{"formula": "CsGaTe2", "sg": "P42/m", "xc": "vdW-DF3-opt2", "cell volume V [Å³]": 415.1, "number of atoms in the cell": 8, "volume per atom [Å³]": 51.89}
{"formula": "Ti₅HfC₃N₃", "sg": "Pm", "xc": "PET-OMat-S (machine-learned potential)", "cell volume V [Å³]": 123.6, "number of atoms in the cell": 12, "volume per atom [Å³]": 10.30}
{"formula": "Hg2O", "sg": "C2/c", "xc": "DFT-r2SCAN", "cell volume V [Å³]": 245.9, "number of formula units Z": 4, "volume per atom [Å³]": 20.49}
{"formula": "Ta₂SrBaN₂O₄", "sg": "Cm", "xc": "DFT-PBEsol", "cell volume V (20 atoms) [Å³]": 267.9, "volume per atom [Å³]": 13.39}
{"formula": "V₂WGe₂Si₄", "sg": "C2/m", "xc": "DFT-r2SCAN", "cell volume V [Å³]": 242.7, "number of formula units Z": 2}
{"formula": "indium(III) antimonide (InSb)", "xc": "DFT-r2SCAN", "cell volume V (Z = 4) [Å³]": 282.1}
{"formula": "BeCu₂SiSe₄", "sg": "I4̄", "xc": "DFT-r2SCAN", "cell volume V (Z = 2) [Å³]": 314.4, "volume per atom [Å³]": 19.65}
{"formula": "PbAu₄SiP₄", "sg": "Amm2", "xc": "DFT-PBE", "cell volume V [Å³]": 415.8, "number of atoms in the cell": 20, "volume per atom [Å³]": 20.79}
{"formula": "Ni₃Ag₃Al₂ intermetallic", "sg": "Pmm2", "xc": "DFT-PBEsol", "cell volume V (8 atoms) [Å³]": 108.5}
{"formula": "Ba₃Tb₂O₈", "sg": "Cmce", "xc": "DFT-r2SCAN", "cell volume V (Z = 4) [Å³]": 877.2}
{"formula": "Co₂RuSn intermetallic", "sg": "Fm3̄m", "xc": "HSE12s", "cell volume V (16 atoms) [Å³]": 237.7, "volume per atom [Å³]": 14.85}
{"formula": "sodium magnesium copper silicide (NaMgCuSi)", "sg": "Pmn2₁", "xc": "DFT-r2SCAN", "cell volume V (Z = 4) [Å³]": 326.9}
{"formula": "Ta₄Ir₄Rb₃CsO₂₄", "sg": "P312", "xc": "DFT-r2SCAN", "cell volume V [Å³]": 617.0, "number of formula units Z": 1}
{"formula": "zinc mercury telluride (Zn₃HgTe₄)", "sg": "R3m", "xc": "Stillinger-Weber (force field)", "cell volume V (hexagonal axes) [Å³]": 711.0, "number of atoms in the cell": 24, "volume per atom [Å³]": 29.62}
{"formula": "yttrium oxyorthogermanate (Y₂GeO₅)", "sg": "C2/c", "xc": "DFT-PBE", "cell volume V (64 atoms) [Å³]": 932.8}
{"formula": "rubidium tin bromide (RbSn₂Br₅)", "sg": "I4/mcm", "xc": "vdW-DF2", "cell volume V [Å³]": 1155, "number of formula units Z": 4}